First-principles data

amorphous C58H30Si12 (mass density 2.226 g cm⁻³)
functional: r2SCAN+rVV10
remark: a learned potential made the glass
Young modulus: 168.001 GPa
mean number of nearest neighbours: 3.512
average bond distance: 1.647 Å
E_form: 0.254 eV/atom
pressure: 6.722 GPa